{"compound": "Ir₄PbGe₃", "space_group": "Pm", "method": "r2SCAN", "unit cell volume (8 atoms) [Å³]": 138.0}